Simulation summary

At the DFT (PBEsol) level, GdPd₂In (1 1 0) (space group #225) (4.8 Å slab) shows a surface formation energy of 1.0 J/m².

According to r2SCAN meta-GGA, tetragonal tungsten bronze Ba₃Ta₅O₁₅ (1 1 0) has a surface formation energy of 1.2 J/m².